First-principles data

[r²SCAN] ordered Ta₀.₈Nb₀.₂Mo (P4/mmm, #123): CIELAB lightness L* = 77, a* value = 3, CIELAB b* (+ yellow, − blue) = 1, colour coordinate C* (CIELAB) = 3
[r²SCAN] Ba2AuZn2 (C2/m): CIELAB lightness L* = 82, a* value = 0.00, CIELAB b* (+ yellow, − blue) = 12, colour coordinate C* (CIELAB) = 12
[r²SCAN] Sc-Ti-Rh compound ScTiRh₂ (P4/mmm, #123): CIELAB lightness L* = 72, a* value = 4, CIELAB b* (+ yellow, − blue) = 1, colour coordinate C* (CIELAB) = 4
[r2SCAN+rVV10] CuNb₂S₄ (copper niobium sulfide) (P3m1, #156): CIELAB lightness L* = 67, a* value = 3, CIELAB b* (+ yellow, − blue) = -4, colour coordinate C* (CIELAB) = 5
[r²SCAN] Zr3IrAl3 (Cmcm): CIELAB lightness L* = 76, a* value = 0.00, CIELAB b* (+ yellow, − blue) = 6, colour coordinate C* (CIELAB) = 6
[r²SCAN] Y₃Zn₂Ge₄ (yttrium zinc germanide) (C2/m, #12): CIELAB lightness L* = 77, a* value = 0.00, CIELAB b* (+ yellow, − blue) = 1, colour coordinate C* (CIELAB) = 1
[r²SCAN] Sc₆Sb₅As (C2/m, #12): CIELAB lightness L* = 72, a* value = 2, CIELAB b* (+ yellow, − blue) = -1, colour coordinate C* (CIELAB) = 2
[r²SCAN] Y-Fe-Ni compound YFeNi₄ (P-6m2, #187): CIELAB lightness L* = 83, a* value = 0.00, CIELAB b* (+ yellow, − blue) = 2, colour coordinate C* (CIELAB) = 2
[r²SCAN] Ca2Rh2Zn3Ga (Cm): CIELAB lightness L* = 81, a* value = 1, CIELAB b* (+ yellow, − blue) = 1, colour coordinate C* (CIELAB) = 1
[r²SCAN] MgTiRh2 (Fm-3m): CIELAB lightness L* = 74, a* value = -4, CIELAB b* (+ yellow, − blue) = -6, colour coordinate C* (CIELAB) = 7
[r²SCAN] Mg-Rh-Cu-In compound Mg₃Rh₂CuIn₃ (P-62m, #189): CIELAB lightness L* = 84, a* value = 1, CIELAB b* (+ yellow, − blue) = 10, colour coordinate C* (CIELAB) = 10
[r²SCAN] Au2PbP2 (Cmcm): CIELAB lightness L* = 74, a* value = -2, CIELAB b* (+ yellow, − blue) = 4, colour coordinate C* (CIELAB) = 5
[r²SCAN] Y-Pd-In compound YPdIn (Pnma, #62): CIELAB lightness L* = 79, a* value = 1, CIELAB b* (+ yellow, − blue) = 5, colour coordinate C* (CIELAB) = 5
[r2SCAN+rVV10] HoInTe₂ (holmium indium telluride) (R-3m, #166): CIELAB lightness L* = 69, a* value = 1, CIELAB b* (+ yellow, − blue) = -9, colour coordinate C* (CIELAB) = 9
[r²SCAN] V-W-Mo compound VW₄Mo₂ (P-1, #2): CIELAB lightness L* = 80, a* value = 2, CIELAB b* (+ yellow, − blue) = 1, colour coordinate C* (CIELAB) = 2
[r2SCAN+rVV10] Ba₂IrBiN (barium iridium bismuth nitride) (P4/mmm, #123): CIELAB lightness L* = 71, a* value = 8, CIELAB b* (+ yellow, − blue) = 3, colour coordinate C* (CIELAB) = 9
[r²SCAN] Ba-Ir-Pt-Sn compound Ba₂IrPtSn₄ (Amm2, #38): CIELAB lightness L* = 70, a* value = 2, CIELAB b* (+ yellow, − blue) = 1, colour coordinate C* (CIELAB) = 2
[r²SCAN] V-Mo-Ni compound VMoNi₂ (P4/mmm, #123): CIELAB lightness L* = 82, a* value = 0.00, CIELAB b* (+ yellow, − blue) = 1, colour coordinate C* (CIELAB) = 1